Simulation summary

orthorhombic La6MgZn2 (space group Immm, no. 71) / r²SCAN / energy above hull: 62 meV/atom / cohesive energy: 3.27 eV/atom / states at Fermi level: 1.28 per eV per atom / unenhanced Sommerfeld coefficient: 27.09 mJ/(mol K²) / density: 5.73 g/cm³
tetragonal Ag2CuSbS4 (space group I-42m, no. 121) / r²SCAN / energy above hull: 33 meV/atom / cohesive energy: 3.20 eV/atom / states at Fermi level: 0.004 per eV per atom / unenhanced Sommerfeld coefficient: 0.064 mJ/(mol K²) / density: 4.91 g/cm³ / formation energy with spin-orbit coupling: -0.200 eV/atom
La5Si2Sb2 (space group Cmce) / r²SCAN+rVV10 / energy above hull: 7 meV/atom / cohesive energy: 5.12 eV/atom / states at Fermi level: 0.67 per eV per atom / unenhanced Sommerfeld coefficient: 14.22 mJ/(mol K²) / density: 6.07 g/cm³ / formation energy with spin-orbit coupling: -1.080 eV/atom
monoclinic Ag5AsS5 (space group C2/m, no. 12) / r²SCAN / energy above hull: 96 meV/atom / cohesive energy: 2.96 eV/atom / states at Fermi level: 0.38 per eV per atom / unenhanced Sommerfeld coefficient: 9.8 mJ/(mol K²) / density: 6.07 g/cm³
tetragonal Hf3Pd12Al (space group P4/mmm, no. 123) / r²SCAN / energy above hull: 0.0 meV/atom / cohesive energy: 5.33 eV/atom / states at Fermi level: 0.11 per eV per atom / unenhanced Sommerfeld coefficient: 4.2 mJ/(mol K²) / density: 12.35 g/cm³ / formation energy with spin-orbit coupling: -0.833 eV/atom
cubic Ti6InSn (space group Pm-3, no. 200) / r²SCAN / lowest optical phonon at the zone centre (negative if imaginary): 97.81 cm⁻¹ / mean linear thermal expansion coefficient at 300 K: 9.464 10⁻⁶/K / mean Grüneisen parameter at 300 K: 1.491 / heat capacity at constant pressure at 300 K: 197.52 J/(mol K) / entropy at 298.15 K: 257.60 J/(mol K)
monoclinic Pd4AgTe (space group P21/m, no. 11) / r²SCAN / energy above hull: 8 meV/atom / cohesive energy: 3.79 eV/atom / states at Fermi level: 0.46 per eV per atom / unenhanced Sommerfeld coefficient: 6.54 mJ/(mol K²) / density: 10.69 g/cm³ / formation energy with spin-orbit coupling: -0.194 eV/atom
orthorhombic PdPbS (space group Pca21, no. 29) / PBEsol+DMFT / electronic heat capacity coefficient γ: 1.398 mJ/(mol K²)
hexagonal Zr4Mo3Re3Tc2 (space group P-6m2, no. 187) / r²SCAN, harmonic, at constant volume / harmonic heat capacity at 298 K by r2SCAN: 284 J/(mol K)
orthorhombic SO2 (space group Aea2, no. 41) / r²SCAN+rVV10 / isochoric heat capacity (50 K): 26.4 J/(mol K) / isochoric heat capacity (100 K): 41.4 J/(mol K) / isochoric heat capacity (200 K): 50.4 J/(mol K) / isochoric heat capacity (298 K): 55.2 J/(mol K) / isochoric heat capacity (600 K): 65.4 J/(mol K) / isochoric heat capacity (1000 K): 70.5 J/(mol K)
orthorhombic La4RuAu3 (space group Pmm2, no. 25) / PBEsol+DMFT / electronic heat capacity coefficient γ: 13.768 mJ/(mol K²)
orthorhombic Rh3Ga (space group Pmmn, no. 59) / r²SCAN / energy above hull: 54 meV/atom / cohesive energy: 5.10 eV/atom / states at Fermi level: 0.80 per eV per atom / unenhanced Sommerfeld coefficient: 7.52 mJ/(mol K²) / density: 11.4 g/cm³
tetragonal SrCaRu2Ge2 (space group P4mm, no. 99) / r²SCAN / energy above hull: 4 meV/atom / cohesive energy: 4.60 eV/atom / states at Fermi level: 0.29 per eV per atom / unenhanced Sommerfeld coefficient: 4.08 mJ/(mol K²) / density: 5.99 g/cm³
tetragonal Sc2Au2Sn (space group P4/mbm, no. 127) / r²SCAN / energy above hull: 50 meV/atom / cohesive energy: 4.44 eV/atom / states at Fermi level: 0.34 per eV per atom / unenhanced Sommerfeld coefficient: 4.05 mJ/(mol K²) / density: 9.83 g/cm³ / formation energy with spin-orbit coupling: -0.834 eV/atom
orthorhombic Ni6Rh5Pt (space group Immm, no. 71) / r²SCAN / energy above hull: 38 meV/atom / cohesive energy: 5.06 eV/atom / states at Fermi level: 1.04 per eV per atom / unenhanced Sommerfeld coefficient: 29.3 mJ/(mol K²) / density: 11.69 g/cm³ / formation energy with spin-orbit coupling: 0.008 eV/atom
cubic Nb2MnFe (space group Fm-3m, no. 225) / r²SCAN / energy above hull: 102 meV/atom / cohesive energy: 5.13 eV/atom / states at Fermi level: 0.65 per eV per atom / unenhanced Sommerfeld coefficient: 6.12 mJ/(mol K²) / density: 8.57 g/cm³